Calculated properties

silicon monoselenide [Cmc2_1] by vdW-DF-cx → net moment per formula unit 0.00 μB
Mg32BC15 [Im-3m] by r2SCANh → total magnetic moment per formula unit 0.00 μB
Hf2MoO6 [C2/m] by GGA-PBEsol (remark: another spin order may be lower) → net moment 2.00 μB/formula unit
KMnSbSe3 [P2_1/m] by r2SCAN+rVV10 → total magnetic moment 0.00 μB per formula unit